Calculated properties

YRh2GaSi [P4/nmm] by r²SCAN => unit cell volume (10 atoms) 169.2 Å³